Calculated properties

r²SCAN and HSE06 run on Cr4MnS8Zn (space group F-43m) (remark: signs depend on the cell's orientation) finished: piezoelectric strain coefficient (d14) = 1.4 pC/N
DFT-r2SCAN run on CaGa2O6Si (space group C2/c) finished: volume = 12.7 Å³/atom
r²SCAN+rVV10 run on AgI12NaSc6 (space group R-3) finished: net magnetic moment = 0.00 μB/atom
DFT-r2SCAN run on Rb3Sc(BO3)2 (space group P-3m1) finished: energy above hull = 12 meV/atom, cohesive energy = 5.58 eV/atom, density = 3.89 g/cm³
DFT-r2SCAN run on K2TaNbO6 (space group R3m) finished: electronic permittivity by r2SCAN = 4.92
r²SCAN + spin-orbit coupling run on Co4Ni7Rh (space group P-1) finished: spin magnetisation = 1.21 T
DFT-r2SCAN run on AgAu4Sr2Zn3 (space group P-4m2) finished: density = 9.68 g/cm³
DFT-r2SCAN run on PdRhSn (space group Pnma) finished: plasma frequency = 4.13 eV, rms Fermi velocity = 4.21 ×10⁵ m/s, resistivity times mean free path = 13.8 ×10⁻¹⁶ Ω m², lowest plasma frequency = 3.69 eV, highest plasma frequency = 4.77 eV, resistivity times mean free path along best axis = 11.7 ×10⁻¹⁶ Ω m²
DFT-r2SCAN run on Ag2AlAu2InLi2 (space group P-4m2) finished: field gradient Vzz (Al) = 0.37 ×10²¹ V/m², field gradient's asymmetry (Al) = 0.00, quadrupole coupling size (Al) = 1.33 MHz, highest NQR line (Al) = 0.398 MHz
r²SCAN+U run on Cl8K2SrU (space group P2/m) finished: hole mass (along c) = 24 m_e
DFT-r2SCAN run on Y3Fe7Cu2 (space group R-3m) finished: magnetisation = 0.93 T, spin polarisation at Fermi level = -45 %
r²SCAN+rVV10 run on melt-quenched amorphous Si–Zr–La–O (27.9 at.% Si, 4 at.% Zr, 1.7 at.% La and 66.4 at.% O) (remark: a learned potential made the glass) finished: electronic dielectric constant = 2.47, static dielectric constant = 6.27